Simulation summary

r2SCAN run on RaV2N4 in I4/mmm, tetragonal finished: highest zone-centre line's slope with pressure = 4.54 cm⁻¹ per GPa, highest zone-centre line's Grüneisen parameter = 0.52, highest Raman-active line's slope with pressure = 4.54 cm⁻¹ per GPa, bulk modulus under hydrostatic pressure = 121 GPa, highest vibration at Γ, without the longitudinal shift = 1060 cm⁻¹